Calculated properties

Q: What does DFT (r2SCAN) give for AgAu7 [Fm-3m]?
A: The plasma frequency is 8.95 eV, the RMS Fermi velocity is 14.2 ×10⁵ m/s and the ρλ is 9.07 ×10⁻¹⁶ Ω m².

Task: estimate the HSEsol result for rock-salt RbBr.
Answer: enthalpy of formation -1.9 eV/atom
When it is measured, the formation enthalpy is -394.6 kJ/mol (cubic, 298 K).

Task: estimate the DFT (r2SCAN) result for Fe2Sb3As [Pm] (remark: metallic, and in good metals electrons carry most of the heat).
Answer: K/μ 1.37, speed of sound (longitudinal) 4.51 km/s, shear wave velocity 2.74 km/s, Debye-averaged speed of sound 3.03 km/s, T_D 333 K and κ_min 0.76 W/m·K

Q: What does DFT (PBEsol) give for neutral O(i) in ordered PtSSe0.8Te0.2 [#156] (45-atom supercell)?
A: The density of electronic states g(E) within roughly 0.4 eV on either side of the Fermi level is 0.253 states/eV per atom.

Q: What does r2SCAN+U give for Pb2Mo(PO4)(P2O7) [P21/c]?
A: The maximum spin moment within an atomic sphere is 1.76 Bohr magnetons and the energy of the most stable non-altermagnetic spin configuration with respect to the most stable altermagnetic one is -1.7 meV per magnetic atom.

Q: What does hybrid DFT (HSE06) give for C26H24N6O4 [#2]?
A: The calculated minimum direct energy gap is 3.02 eV and the calculated band gap including spin-orbit coupling is 3.02 eV.

Task: estimate the DFT (r2SCAN) result for RuPt(110) [#123] (d_slab = 11.4 Å).
Answer: E_vac − E_F 5.3 eV

Q: What does DFT (PBEsol) give for MnFe3Co4 [#229]?
A: The plasma frequency of the majority-spin carriers is 4.0 eV, the majority-spin density of states at the Fermi level is 0.14 per eV per atom, the λ (majority spin) is 0.066, the electron–phonon transport coupling constant λ_tr for majority-spin carriers is 0.064, the Drude plasma energy ħω_p in the minority-spin channel is 2.3 eV and the minority-spin density of states at the Fermi level is 0.26 per eV per atom.

Q: What does DFT (r2SCAN) give for Al2Se5 [#87] (+1% biaxial strain parallel to (001))?
A: The static ε_r is 24.

Q: What does r2SCAN+rVV10 give for ordered CdS0.25Se0.25Te0.5 [#25]?
A: The lowest optical-branch frequency at the BZ center (negative for an imaginary mode) is 33.52 1/cm.

Task: estimate the DFT (r2SCAN) result for NaNdSiS4 [#11].
Answer: V/N 23 Å³/atom

Task: estimate the DFT (PBEsol) result for MoAuAl [#107] (lattice parameters set to NbAuAl values).
Answer: density of electronic states g(E) within roughly 0.2 eV on either side of the Fermi level 0.938 states/eV per atom, average electron speed at the Fermi level 2.951 10⁵ m/s, orientationally averaged unscreened plasma frequency 4.159 eV, Drude ħω_p (ab-plane component) 4.664 eV, Drude plasma energy ħω_p along the c axis 2.896 eV and ρ × λ (directional average) 10.63 10⁻¹⁶ Ω m²